Calculated properties

Q: What does r²SCAN give for ZnCO3 in P3121?
A: The unit cell volume is 170.1 Å³ and the number of atoms in the cell is 15.

Task: estimate the r2SCAN+rVV10 result for orthorhombic Na₂HgPb in Cmcm, orthorhombic.
Answer: unit cell volume (Z = 4) 446.6 Å³ and volume per atom 27.91 Å³

Task: estimate the r2SCAN+D3(BJ) result for triclinic C₈H₉BrN₂O₃ in P-1, triclinic.
Answer: unit cell volume 484.2 Å³ and number of formula units Z 2

Task: estimate the LDA result for tetragonal NbRh₄Al₅ in P4/mmm, tetragonal.
Answer: unit cell volume (Z = 1) 135.5 Å³ and volume per atom 13.55 Å³

Q: What does r2SCAN+SOC give for tetragonal ScPt₂In in P4/mmm, tetragonal?
A: The unit cell volume is 70.43 Å³ and the number of formula units Z is 1.

Task: estimate the MACE-MPA-0 (machine-learned potential) result for tetragonal LaRh₂SiP in I4mm, tetragonal.
Answer: unit cell volume 171.9 Å³ and number of formula units Z 2

Task: estimate the MACE-MPA-0 (machine-learned potential) result for orthorhombic RbRu₂Ge₂ in Fddd, orthorhombic.
Answer: unit cell volume (40 atoms) 900.7 Å³

Q: What does r2SCAN+rVV10 give for rhombohedral Sr₃MnTe₄ in R-3m, rhombohedral?
A: The unit cell volume (hexagonal axes) is 807.4 Å³ and the number of formula units Z is 3.

Q: What does HSE06+D3 give for rhombohedral thorium(IV) nitride (Th₃N₄) in R-3m, rhombohedral?
A: The unit cell volume (hexagonal axes) is 341.7 Å³, the number of atoms in the cell is 21 and the volume per atom is 16.27 Å³.

Task: estimate the r²SCAN result for triclinic Lu₄BiO₄Br in P-1, triclinic.
Answer: unit cell volume 365.2 Å³, number of atoms in the cell 20 and volume per atom 18.26 Å³

Q: What does MACE-MPA-0 (machine-learned potential) give for monoclinic Ru₅NiSi₆ in C2/m, monoclinic?
A: The unit cell volume is 298.1 Å³ and the number of formula units Z is 2.

Q: What does r²SCAN give for NiPd6Se4 in P21?
A: The unit cell volume is 376.9 Å³ and the number of formula units Z is 2.

Q: What does r²SCAN give for orthorhombic NiPtAl in Pnma, orthorhombic?
A: The unit cell volume is 155.9 Å³ and the number of formula units Z is 4.

Task: estimate the r²SCAN result for Ca2(PO4)Br in Pbcm.
Answer: unit cell volume 473.3 Å³ and number of atoms in the cell 32

Task: estimate the rev-vdW-DF2 result for famatinite-type Ga₃AlAs₄.
Answer: unit cell volume 380.0 Å³ and number of formula units Z 2

Task: estimate the WC result for YHfZn4 in P4/mmm.
Answer: unit cell volume 101.2 Å³, number of atoms in the cell 6 and volume per atom 16.87 Å³

Task: estimate the rev-vdW-DF2 result for CdCl2-type manganese(II) chloride (remark: not the ground state).
Answer: unit cell volume (hexagonal axes) 201.8 Å³, number of formula units Z 3 and volume per atom 22.43 Å³

Q: What does GGA-PBEsol give for cubic Ni₃PdGa₈ in Pm-3m, cubic?
A: The unit cell volume is 183.9 Å³ and the number of formula units Z is 1.

Q: What does PET-OMat-S (machine-learned potential) give for orthorhombic RhCuAl₂ in Cmme, orthorhombic?
A: The unit cell volume (Z = 4) is 216.5 Å³ and the volume per atom is 13.53 Å³.

Q: What does LDA give for rhombohedral As₄Te₃ in R-3m, rhombohedral?
A: The unit cell volume (hexagonal axes) is 517.6 Å³, the number of atoms in the cell is 21 and the volume per atom is 24.65 Å³.

Q: What does r²SCAN give for 3R-copper aluminum oxide?
A: The unit cell volume (hexagonal axes) is 118.8 Å³, the number of formula units Z is 3 and the volume per atom is 9.900 Å³.

Q: What does PW91 give for fluorite-type AuGa₂?
A: The unit cell volume (Z = 4) is 244.5 Å³.

Task: estimate the r2SCAN+rVV10 result for hexagonal SrIn₂Bi₂ in P6₃/mmc, hexagonal.
Answer: unit cell volume 355.4 Å³ and number of formula units Z 2

Q: What does SevenNet-l3i5 (machine-learned potential) give for orthorhombic perovskite barium titanate?
A: The unit cell volume (10 atoms) is 135.7 Å³.

Task: estimate the GGA-PBE result for MnCoP in F-43m.
Answer: unit cell volume 146.0 Å³ and number of formula units Z 4

Q: What does GFN1-xTB (tight binding) give for β-tin?
A: The unit cell volume is 88.91 Å³ and the number of atoms in the cell is 4.

Q: What does MACE-MPA-0 (machine-learned potential) give for monoclinic SnSi₇ in Cm, monoclinic?
A: The unit cell volume is 354.6 Å³ and the number of formula units Z is 2.

Task: estimate the r2SCAN+rVV10 result for Bi4Te3Se3 in Pmn21.
Answer: unit cell volume 645.8 Å³ and number of formula units Z 2

Q: What does vdW-DF-cx give for trigonal Ag₂AuSn in P3m1, trigonal?
A: The unit cell volume is 77.12 Å³ and the number of atoms in the cell is 4.

Q: What does SevenNet-l3i5 (machine-learned potential) give for CuSnF6 in R-3?
A: The unit cell volume (hexagonal axes) is 338.9 Å³ and the number of formula units Z is 3.

Q: What does MACE-MPA-0 (machine-learned potential) give for tetragonal MgMnCu₂N in P4/mmm, tetragonal (remark: not the ground state)?
A: The unit cell volume is 62.73 Å³ and the number of formula units Z is 1.

Q: What does r2SCAN+D3(BJ) give for triclinic C₁₈H₄F₄N₄Te₄ in P-1, triclinic?
A: The unit cell volume (Z = 1) is 472.9 Å³.